Calculated properties

r2SCAN+rVV10 gives Ba3Nb4O12 in No. 229 a unit cell volume of 528.2 Å³, a number of atoms in the cell of 38 and a volume per atom of 13.90 Å³.